Calculated properties

rhombohedral SrLa₃Mn₃CrO₁₂ (space group R3) was studied in r²SCAN+U, where its conventional cell volume (hexagonal axes) equals 703.8 Å³ and its number of formula units Z equals 3.

Within WC, tetragonal Cu₃Ni (space group I4/mmm) is found to have a unit cell volume (Z = 2) of 87.87 Å³.

orthorhombic Ni₂SnSb (space group Pbcm) was studied in PBEsol, where its cell volume V equals 267.7 Å³, its number of formula units Z equals 4 and its volume per atom equals 16.73 Å³.

Within PBEsol, BaGaSn4 (space group P3m1) is found to have a cell volume V (6 atoms) of 166.8 Å³.

hexagonal NaSnN (space group P6₃mc) was studied in SevenNet-0 (machine-learned potential), where its unit cell volume equals 108.1 Å³ and its number of formula units Z equals 2.

Within GFN1-xTB (tight binding), tetragonal HfSi₃C₄ (space group P-4m2) is found to have a volume of the conventional unit cell of 99.97 Å³ and a number of atoms in the cell of 8.

Within PBEsol, trigonal Ti₃TaAl₂C₂ (space group P3m1) is found to have a unit cell volume (Z = 1) of 109.7 Å³.

Within PBEsol, orthorhombic gallium arsenide (GaAs) (space group Cmc2₁) is found to have a volume of the conventional unit cell of 181.3 Å³, a number of formula units Z of 4 and a volume per atom of 22.67 Å³.

Within PET-OMAD-S (machine-learned potential), tetragonal HfZnIn₂ (space group P4/mmm) is found to have a unit-cell volume of 77.38 Å³, a number of atoms in the cell of 4 and a volume per atom of 19.34 Å³.

tetragonal V₄MoSi₃ (space group I4/mcm) was studied in SevenNet-l3i5 (machine-learned potential), where its volume of the unit cell equals 430.8 Å³ and its number of formula units Z equals 4.

cubic MgZrFe₄ (space group F-43m) was studied in r2SCAN, where its cell volume V (Z = 4) equals 345.0 Å³.

KNiBO3 (space group P212121) was studied in PBE+U, where its cell volume (Z = 4) equals 325.2 Å³.

Within r2SCAN, MnNb4S8 (space group P63/mmc) is found to have a volume of the unit cell (Z = 2) of 487.5 Å³.

tetragonal EuCuSeF (space group P4/nmm) was studied in r²SCAN+rVV10, where its volume of the unit cell (Z = 2) equals 138.8 Å³.

tetragonal K₂BaSbH (space group P4/mbm) was studied in HSEsol, where its volume of the unit cell equals 307.1 Å³ and its number of atoms in the cell equals 10.

Within PBE, rhombohedral GaAlO₃ (space group R-3c) is found to have a unit-cell volume (hexagonal axes, Z = 6) of 285.2 Å³.

Within vdW-DF3-opt2, tetragonal SrPtGe₃ (space group I4mm) is found to have a cell volume V of 206.1 Å³ and a number of formula units Z of 2.

orthorhombic BaAlCuTe₂Se (space group Cmc2₁) was studied in PBEsol, where its volume of the conventional unit cell (Z = 4) equals 620.8 Å³.

Within r²SCAN+SOC, InAlS3 (space group Cc) is found to have a cell volume V of 487.5 Å³, a number of atoms in the cell of 20 and a volume per atom of 24.38 Å³.

Sr2NiCu (space group Amm2) was studied in r2SCAN, where its volume of the unit cell (8 atoms) equals 215.0 Å³ and its volume per atom equals 26.88 Å³.

Within optB86b-vdW, hexagonal Zr₂ZnC (space group P6₃/mmc) is found to have a conventional cell volume (8 atoms) of 135.1 Å³ and a volume per atom of 16.89 Å³.

Sr2MgZn (space group P4mm) was studied in PET-OMAD-S (machine-learned potential), where its conventional cell volume equals 128.9 Å³ and its number of formula units Z equals 1.

Within PBEsol, rock-salt tin antimonide (space group Fm-3m) is found to have a cell volume of 226.2 Å³, a number of formula units Z of 4 and a volume per atom of 28.27 Å³.

Within PBE, hexagonal RuCo₃ (space group P-6m2) is found to have a unit cell volume (4 atoms) of 46.98 Å³.

hexagonal Y₃NiPtAg₃ (space group P-62c) was studied in SevenNet-0 (machine-learned potential), where its cell volume V (Z = 2) equals 345.8 Å³ and its volume per atom equals 21.61 Å³.

Within r²SCAN-L, cubic Ag₄SnBi (space group F-43m) is found to have a conventional cell volume of 520.3 Å³, a number of formula units Z of 4 and a volume per atom of 21.68 Å³.

hexagonal ScCd₂ (space group P6/mmm) was studied in PET-MAD-S 1.6 (machine-learned potential), where its cell volume V equals 64.07 Å³ and its number of atoms in the cell equals 3.

Within r2SCAN, orthorhombic BeB₂CN₄ (space group Pmn2₁) is found to have a unit-cell volume of 96.16 Å³ and a number of atoms in the cell of 16.

Within r²SCAN+U+rVV10, triclinic HgMnI₃ (space group P-1) is found to have a unit cell volume of 380.2 Å³ and a number of formula units Z of 2.

orthorhombic Sr₂Bi₂Se₇ (space group Imma) was studied in r2SCAN, where its unit-cell volume equals 1355 Å³ and its number of atoms in the cell equals 44.

Within PET-OMat-S (machine-learned potential), orthorhombic SrAg₂SiTe₄ (space group I222) is found to have a volume of the conventional unit cell of 505.7 Å³ and a number of formula units Z of 2.

Within r2SCAN, tetragonal LiB₃ (space group I4/mcm) is found to have a conventional cell volume of 297.3 Å³, a number of formula units Z of 8 and a volume per atom of 9.290 Å³.